DFT results

crystal  symmetry  functional  result
TaPd  P4/nmm  r²SCAN  Ta–Pd nearest-neighbor distance 2.69 Å
Zr4CoZn  P4/mcc  r²SCAN  Co–Co nearest-neighbor distance 2.67 Å; Zn–Zn nearest-neighbor distance 2.67 Å; Zr–Co nearest-neighbor distance 2.71 Å
RaCdGe  P63/mmc  r²SCAN  Cd–Ge nearest-neighbor distance 2.74 Å; Ra–Cd nearest-neighbor distance 3.72 Å
FeRh2Pt  I-4m2  r²SCAN  Fe–Pt nearest-neighbor distance 2.70 Å; Fe–Rh nearest-neighbor distance 2.70 Å; Rh–Rh nearest-neighbor distance 2.70 Å
Y3Sc4S8  C2/m  r²SCAN  Sc–S nearest-neighbor distance 2.62 Å; Y–S nearest-neighbor distance 2.68 Å
Ca3RhZn3  C2/m  r²SCAN  Rh–Zn nearest-neighbor distance 2.49 Å; Zn–Zn nearest-neighbor distance 2.56 Å; Ca–Rh nearest-neighbor distance 3.01 Å; Ca–Zn nearest-neighbor distance 3.02 Å
Gd4N2Se2S  C2/m  r²SCAN  Gd–N nearest-neighbor distance 2.16 Å; Gd–S nearest-neighbor distance 2.85 Å; Gd–Se nearest-neighbor distance 2.87 Å
CaYMn2O6  Pmn21  r2SCAN+U  Mn–O nearest-neighbor distance 1.93 Å; Y–O nearest-neighbor distance 2.26 Å; Ca–O nearest-neighbor distance 2.31 Å
CaYSn6  P4/mmm  r²SCAN  Ca–Sn nearest-neighbor distance 3.32 Å; Sn–Sn nearest-neighbor distance 3.32 Å; Y–Sn nearest-neighbor distance 3.32 Å
CaIn2HfO6  R3  r²SCAN  Hf–O nearest-neighbor distance 2.07 Å; In–O nearest-neighbor distance 2.11 Å; Ca–O nearest-neighbor distance 2.27 Å
ScZrRh  Cmcm  r²SCAN  Zr–Rh nearest-neighbor distance 2.72 Å; Sc–Rh nearest-neighbor distance 2.76 Å
La2AgInSe5  Pnma  r2SCAN+rVV10  Ag–Se nearest-neighbor distance 2.57 Å; In–Se nearest-neighbor distance 2.65 Å; La–Se nearest-neighbor distance 3.05 Å
ScRh3Zn2  P-3m1  r²SCAN  Rh–Zn nearest-neighbor distance 2.56 Å; Sc–Rh nearest-neighbor distance 2.66 Å
Sr-åkermanite (distrontium magnesium disilicate)  P-421m  r²SCAN  Si–O nearest-neighbor distance 1.60 Å; Mg–O nearest-neighbor distance 1.94 Å; Sr–O nearest-neighbor distance 2.55 Å
Ba8AgO2  C2/c  r2SCAN+rVV10  Ba–O nearest-neighbor distance 2.46 Å; Ba–Ag nearest-neighbor distance 3.33 Å
AlB2-type scandium diboride  P6/mmm  r²SCAN  B–B nearest-neighbor distance 1.81 Å; Sc–B nearest-neighbor distance 2.53 Å